Computed values

Tl2CdMnF6 in Fm-3m
functional: r2SCAN+U
splitting between the top valence band and the next same-spin band: 0.31 eV

LiGeSbTe3 in P3m1
functional: r2SCAN+rVV10
tellurium 5s occupation number per atom: 1.8
centroid of the occupied Te 5s PDOS (E_VBM = 0): -11.18 eV
tellurium 5p occupation number per atom: 4.4
centroid of the occupied Te 5p PDOS (E_VBM = 0): -2.65 eV

hexagonal BiPO4 in P3121, electron transport
functional: HSE06 + SOC
Seebeck coefficient at 600 K and a carrier concentration of 1e+18 cm⁻³: -707 μV K⁻¹
Seebeck coefficient at 600 K and a carrier concentration of 1e+19 cm⁻³: -509 μV K⁻¹
Seebeck coefficient at 600 K and a carrier concentration of 1e+20 cm⁻³: -311 μV K⁻¹
Seebeck coefficient at 600 K and a carrier concentration of 1e+21 cm⁻³: -122 μV K⁻¹

CrCo2 in C2/m, at the lattice parameters of CrRh2
functional: PBEsol+DMFT
maximum dynamically screened moment of a d shell in the paramagnetic state: 2.286 μ_B
largest instantaneous d-shell magnetic moment: 3.078 μ_B
m*/m_band: 3.221

Gd6CmO12 in R-3
functional: HSE06 hybrid DFT
calculated Eg (direct): 1.64 eV

NiPt3(10-10) surface in P63/mmc, outermost layer NiPt, subsurface 2 Pt
functional: r2SCAN meta-GGA
half the trace of the surface stress tensor (tensile positive): 2.6 N/m

Cs2Mn2Cl7 in Cmmm
functional: r2SCAN+U+rVV10
average volume per atom: 30.1 Å³ per atom

K3CePa3Se8 in R-3m
functional: r2SCAN+rVV10
magnetic moment: 0.40 μB/atom

ordered CdSe0.75S0.25 in P63mc
functional: r2SCAN meta-GGA
average volume per atom: 28.0 Å³ per atom

K2ReH9 in P-62m
functional: r2SCAN meta-GGA
single-axis rms displacement u_rms (K, 0 K): 0.068 Å
single-axis rms displacement u_rms (Re, 0 K): 0.040 Å
single-axis rms displacement u_rms (H, 0 K): 0.150 Å

Cu2CdSiTe2S2 in C2
functional: HSE06 + SOC
undoped Seebeck coefficient at 900 K in the density-of-states scattering model: -830 μV K⁻¹

HfO2 in Pca21, Li on Hf's site
functional: DD-RSH-CAM
remark: further charges may be stable
ε(+2/+1) − Ev: 1.27 eV
Ec − ε(+2/+1): 5.92 eV
ε(+1/0) − Ev: 1.55 eV
Ec − ε(+1/0): 5.64 eV
ε(0/-1) − Ev: 1.84 eV
Ec − ε(0/-1): 5.34 eV

RuCo2Ni2Al5 in Cm, Ag substituting for Co (14-fold site), 1 in 6
functional: vdW-DF2
average DOS within approximately ±0.4 eV of the Fermi level: 0.450 states/eV per atom
spin polarisation of the electronic states near the Fermi level: -5.61 %
total magnetization of the cell: 3.735 μ_B
max. atomic spin moment ms: 0.683 μ_B

RhPtGe2 in Pmc21
functional: r2SCAN meta-GGA
Bader partial charge averaged over Rh sites: -0.41 e
Bader partial charge averaged over Pt sites: -0.66 e
Bader partial charge averaged over Ge sites: 0.54 e

Tl2PuBr6 in P21/c
functional: r2SCAN+U
magnetic moment: 0.44 μB/atom

Hf2Ti3TaN6 in C2/m
functional: r2SCAN meta-GGA
abs. cross section per particle volume (small sphere in water, 400–700 nm): 49 μm²/μm³
abs. cross section per particle volume (small sphere in water, 700–1350 nm): 1.5 μm²/μm³

Y2Te3 in R-3m, I_Te, Wyckoff 6c, x = 0, y = 0, z = 0.22, in the chemical potential limit that most favors the defect
functional: r2SCAN+rVV10 with HSE06 band edges
remark: further charges may be stable
formation energy with the Fermi level at midgap: 0.26 eV

MoPtGa in Cmmm, on the lattice of MoPtAl
functional: HSE06 hybrid DFT
calculated VBM–CBM gap: 0.00 eV

CoPt2Ni5 in I4/mmm, ε_[001] = +1.5%, uniaxial
functional: DFT (PBEsol)
average volume per atom: 11.7 Å³ per atom

Sr3GaSb in C2/m
functional: r2SCAN+rVV10
formation energy relative to the convex hull: 117 meV/atom
cohesive energy (E_coh): 3.07 eV per atom
density: 4.19 g/cc
formation energy with SOC: -0.743 eV per atom

a-Si0.92Sc0.08O1.063N0.598
functional: HSE06 hybrid DFT
remark: a learned potential made the glass
calculated Eg (with band tails): 4.646 eV

Rb2NaNpF6 in P-1
functional: r2SCAN meta-GGA
stiffness coefficient c44: 17.0 GPa
stiffness coefficient c55: 5.4 GPa
stiffness coefficient c66: 6.9 GPa
stiffness coefficient c14: -4.4 GPa
stiffness coefficient c15: 0.8 GPa
stiffness coefficient c16: 0.0 GPa

Ir2Pb5 in C2/c
functional: r2SCAN meta-GGA
average DOS within approximately ±0.4 eV of the Fermi level: 0.501 states/eV per atom
VRH shear modulus G: 20.60 GPa
VRH Young's modulus: 56.96 GPa
νH: 0.382
longitudinal acoustic velocity (polycrystalline average): 2.811 km/s
shear sound speed (polycrystalline): 1.227 km/s

Sc2Te3 in Immm
functional: r2SCAN+rVV10 shifted to the HSE06 gap
na(589 nm): 4.30
refractive index nb at 589 nm: 4.43
refractive index n in the crystallographic c direction at λ = 589 nm: 4.11